Compound; Space group; Method; Remark; Result
LiLa2VO6; P-1; DFT (r2SCAN); -; volume of the conventional unit cell (20 atoms) 279.4 Å³
SiP2O7; P63/m; DFT-PBEsol; -; "unit cell volume 234.4 Å³; number of atoms in the cell 20"
TiCrIrZn; F-43m; PET-OMat-S (machine-learned potential); -; "unit cell volume (Z = 4) 229.6 Å³; volume per atom 14.35 Å³"
LaCdBiO; P4/nmm; DFT-PBE; -; unit cell volume (8 atoms) 195.4 Å³
GaAlO3; R-3; DFT (r2SCAN); -; "unit-cell volume (hexagonal axes) 271.8 Å³; number of atoms in the cell 30"
manganese monophosphide; Pnma; PET-OMat-S (machine-learned potential); -; unit cell volume (Z = 4) 96.68 Å³
Ti2Pd2Pt5; C2/m; DFT (r2SCAN); -; cell volume (18 atoms) 271.6 Å³
ZrHf2B6; P6/mmm; WC; -; unit cell volume (9 atoms) 89.08 Å³
CdY2GaO; P4/mmm; MACE-MPA-0 (machine-learned potential); -; cell volume (5 atoms) 101.5 Å³
Al6AgAu; P4/mmm; DFT-PBE; -; "unit cell volume 134.2 Å³; number of atoms in the cell 8"
La10Sn4N3; I4/mmm; DFT (r2SCAN); -; "unit cell volume 957.4 Å³; number of formula units Z 2"
cubic hafnium(IV) oxide; Fm-3m; DFT-PBEsol; -; "conventional cell volume 126.5 Å³; number of formula units Z 4"
SrAuO2; C2/m; r²SCAN+D4; -; "cell volume V 250.6 Å³; number of atoms in the cell 16"
SrMgHfPbO6; Pmm2; DFT-PBEsol; -; unit cell volume (Z = 1) 145.4 Å³
CuZnO2; P4_2/mmc; r²SCAN+U; -; unit cell volume (8 atoms) 90.72 Å³
NiAu8In5; Amm2; MACE-MPA-0 (machine-learned potential); doubtful: it relaxed to a cell whose proportions differ from the given one's by over 8%; "unit-cell volume 543.7 Å³; number of atoms in the cell 28"
Cu2IrO3; C2/m; r²SCAN+rVV10; -; "unit cell volume 279.1 Å³; number of atoms in the cell 24"
Li3CeBi2; P-3m1; DFT-PBEsol; -; "unit-cell volume 138.0 Å³; number of formula units Z 1; volume per atom 23.00 Å³"
Ca2MgPd2; Immm; DFT-PBEsol; -; "cell volume V 220.8 Å³; number of formula units Z 2"
Li2FeSi4O10; P-1; r²SCAN+U; -; "unit cell volume (34 atoms) 409.4 Å³; volume per atom 12.04 Å³"
cubic zinc monosulfide; -; DFT (LDA); -; "cell volume V 149.6 Å³; number of atoms in the cell 8"
Ti3MoCo2; Fmm2; DFT-PBE; -; unit cell volume (24 atoms) 345.0 Å³
K2ZrRuO6; Amm2; DFT (r2SCAN); -; "conventional cell volume 307.1 Å³; number of formula units Z 2"
CdSnO2; I4mm; DFT (LDA); -; cell volume V (Z = 2) 141.9 Å³